| compound | symmetry | method | result |
|---|---|---|---|
| K2NaTlF6 | Fm-3m, #225 | r²SCAN | unit-cell volume 657.2 Å³; number of formula units Z 4 |
| ScHfGa6 | P4/mmm, #123 | GGA-PBEsol | unit-cell volume 132.2 Å³; number of formula units Z 1; volume per atom 16.53 Å³ |